DFT results

Q: What does r2SCAN give for Sr3Pd6Al2 (Im-3m)?
A: The number of interstitial electrons per formula unit is 0.15.